compound, space group, system, method, theoretical minimum vertical band gap [eV]
MgSnP2O8, C2/m, -, PBEsol+D3(BJ), 3.151
Mg2V2O7(110) surface, C2/m, thickness t = 5.0 Å, hybrid DFT (HSE06), 4.555
montroydite (HgO), Pnma, +1% biaxial strain parallel to (001), GW (G0W0@r²SCAN), 3.070
CsMgBr3, P63/mmc, in the unit cell of CsMgCl3, DFT (PBEsol), 4.372